First-principles data

FePS [P21/c], N on S's site; r2SCAN with HSE06 band edges; emission linewidth at 300 K for hole capture by the -1 charge state: 0.26 eV